Mg₄SiS₆ [Cc] was studied in Kwant, on bands from HSE06 with spin-orbit coupling (remark: or more), where its tunneling resistance-area product (RA) at zero bias equals 5 log₁₀ of Ω cm².